Computed values

Within r2SCAN meta-GGA, Zn5PtZr6 (space group Immm) is found to have a net spin moment (with spin-orbit coupling) of 0.67 μB per formula unit.